r2SCAN run on LaZnGa₆ (P4/mmm) finished: phonon-limited resistivity at 300 K = 17 μΩ cm
r2SCAN run on Ta₅W₄Mn (P4/mmm) finished: elastic constant (C11) = 399 GPa, elastic constant (C12) = 196 GPa, elastic constant (C13) = 176 GPa, elastic constant (C33) = 416 GPa, elastic constant (C44) = 80.2 GPa, elastic constant (C66) = 72.6 GPa
a thermal average over PBEsol's bands (fitted to HSE06's, with spin-orbit coupling) run on CaSnTe₂ (P4/nmm), carriers: holes finished: holes' conductivity mass on HSE06's bands = 0.089 mₑ
r2SCAN run on RhAg2Au8 (C2/m) finished: nearest neighbours (Ag–Au) = 2.82 Å, nearest neighbours (Rh–Au) = 2.83 Å, nearest neighbours (Au–Au) = 2.88 Å
r2SCAN run on Y₄Ga₂N (I4/mmm) finished: interband ε2 (0.5 eV) = 5.9, interband ε2 (0.75 eV) = 17, interband ε2 (1 eV) = 25, interband ε2 (1.25 eV) = 32, interband ε2 (1.5 eV) = 25, interband ε2 (2 eV) = 12
r2SCAN run on HfNiAl₃ (Pnma) finished: quadrupole coupling size (Ni) = 11.2 MHz, highest NQR line (Ni) = 5.71 MHz
r²SCAN+rVV10 run on P6/mmm TiB2(10-12) on P-4m2 InGaSb2(112) [zincblende (110)] finished: shortest distance across = 2.11 Å, interface dipole = -0.979 eV
PET-OMAD-S (machine-learned potential) run on Cd₃PtAu₂ (P4/mmm) (remark: without LO-TO splitting) finished: highest zone-center phonon = 159 cm⁻¹
PET-OMAD-S (machine-learned potential) run on BAl₂N₃ (Cmc2₁) finished: bulk modulus = 239 GPa
r2SCAN run on CsGdO2 (P63/mmc) finished: theoretical band gap = 3.2 eV
r²SCAN+rVV10 run on AgSc₂InTe₄ (Cmcm) finished: sunlight absorbed by an opaque piece = 58 %, daylight through a 10 nm film = 25 %, width of hyperbolic range = 0.00 eV, mean interband ε2 from 800 to 2500 nm = 4.5
r2SCAN run on Ni5Pt7 (Pmm2) finished: elastic constant (C44) = 108 GPa, elastic constant (C55) = 114 GPa, elastic constant (C66) = 67.8 GPa
DSH run on Mg₃ZnSeTe₃ (Cm), (100)-plane biaxial strain: +0.75% finished: theoretical smallest direct gap = 3.094 eV
r2SCAN run on Y3AgCd3Ga2 (P-62m) finished: states at the Fermi level = 0.37 per eV per atom
r2SCAN run on Rh₃Sn (I4/mmm) finished: plasma frequency = 3.68 eV, rms Fermi velocity = 3.07 ×10⁵ m/s, resistivity times mean free path = 13.7 ×10⁻¹⁶ Ω m², lowest plasma frequency = 3.43 eV, highest plasma frequency = 3.80 eV, resistivity times mean free path along best axis = 12.1 ×10⁻¹⁶ Ω m²
r2SCAN run on Bi3CmRu4O14 (R-3m) finished: volume = 13 Å³ per atom
r2SCAN run on SnGe4Se4Te (R3m), +0.75% biaxial strain in the (0001) plane finished: lowest optical phonon at the zone centre (negative if imaginary) = 33.19 cm⁻¹
r2SCAN run on copper (Cu) (Fm3̄m), diffusion of copper-site cobalt via copper vacancies, fcc finished: migration barrier (in all three dimensions) = 0.81 eV, top of the highest hop in which the guest moves = 0.81 eV, activation energy of diffusion = 1.99 eV, vacancy formation energy = 1.18 eV, solute-vacancy binding energy (positive if they attract) = -0.01 eV; vs experiment: Cu (Fm-3m): activation energy of diffusion 55 kcal/mol (for Co)
r²SCAN+U run on Mg₁₄ZnFeO₁₆ (Pmmm) finished: electrons per atom (filled shells, Zn 3d) = 9.9, band centre from the valence band top (filled shells, Zn 3d) = -5.83 eV, electrons per atom (filled shells, Fe 3d) = 6.2, band centre from the valence band top (filled shells, Fe 3d) = -3.37 eV, electrons per atom (filled shells, O 2p) = 5.5, band centre from the valence band top (filled shells, O 2p) = -3.83 eV
MACE-MPA-0 (machine-learned potential) run on TaWSi₂C₄ (P3m1) finished: lowest optical phonon at the zone centre (negative if imaginary) = 19.83 cm⁻¹
r²SCAN with HSE06 band edges run on orthorhombic perovskite praseodymium indate, oxygen vacancy (VO), 8d site (0.2, 0.56, 0.69), growth conditions most favorable to the defect (remark: further charges may be stable) finished: formation energy with Fermi level in mid gap = 0.75 eV
r2SCAN run on Na₄SrP₂ (R3̄m) finished: theoretical smallest direct gap = 1.411 eV
r2SCAN run on Ba₂Au₃Ga₄Bi (P4̄m2) finished: nearest neighbours (Au–Ga) = 2.59 Å, nearest neighbours (Ga–Bi) = 2.86 Å, nearest neighbours (Ba–Ga) = 3.53 Å
r2SCAN run on CuMnGaS₃ (Cm) finished: elastic constant (C11) = 127 GPa, elastic constant (C12) = 43.6 GPa, elastic constant (C13) = 59.1 GPa, elastic constant (C22) = 117 GPa, elastic constant (C23) = 57.1 GPa, elastic constant (C33) = 114 GPa
r²SCAN shifted to the HSE06 gap run on AuAsO₄ (I4̄) finished: refractive index at 589 nm (across c) = 2.30, refractive index at 589 nm (along c) = 1.88
r2SCAN run on Hf2Zn3Ga3 (Pmmm) finished: plasma frequency = 5.26 eV, rms Fermi velocity = 8.70 ×10⁵ m/s, resistivity times mean free path = 16.6 ×10⁻¹⁶ Ω m², lowest plasma frequency = 5.04 eV, highest plasma frequency = 5.43 eV, resistivity times mean free path along best axis = 14.9 ×10⁻¹⁶ Ω m²
PBEsol+DMFT run on Mn₆Fe₃CoGe₆ (P312) finished: theoretical band gap = 0.0 eV
r2SCAN run on Al₈BC₅ (R3̄m) finished: interband ε2 (0.5 eV) = 14, interband ε2 (0.75 eV) = 14, interband ε2 (1 eV) = 7.0, interband ε2 (1.25 eV) = 3.5, interband ε2 (1.5 eV) = 1.9, interband ε2 (2 eV) = 0.75
r2SCAN run on trinickel boride (Ni₃B) (Pnma), (010) facet, Ni termination above NiB finished: outer atoms move out from slab middle (Ni) = -0.09 Å
r²SCAN+U+rVV10 run on tungsten(III) chloride (WCl₃) (P1), for T = 300 K finished: frequency below which heat is carried in 100 nm grains (50%) = 25 cm-1, frequency below which heat is carried in 100 nm grains (90%) = 39 cm-1
r2SCAN run on zinc-blende ZnS (F4̄3m), zinc vacancy next to an interstitial hydrogen atom (V_Zn–Hᵢ) finished: binding energy (positive if they attract) (v_Zn(-2) + H_i(+1) → v_Zn–H_i(-1)) = 2.19 eV
r2SCAN run on Gd2Ni2In (Cmmm) finished: bulk modulus = 81 GPa